First-principles data

AlIn2MgLa (I-4m2, #119) by r2SCAN meta-GGA -> main component Vzz of the EFG tensor at Al -0.52 ×10²¹ V/m², η of the EFG at Al 0.00, magnitude of CQ(Al) 1.83 MHz, highest ν_NQR(Al) 0.548 MHz
GaCa2SbO6 (P21/c, #14) by r2SCAN meta-GGA -> C46 6.2 GPa